SrNi (#194) was studied in r²SCAN, where its total spin moment equals 0.39 μB/formula unit.